First-principles data

When a neutral platinum interstitial (Ptᵢ) in trigonal PtPbAsO₆ (P312, #149) (27-atom supercell) is calculated with DFT (r2SCAN), the largest host-atom relaxation distance is 0.376 Å.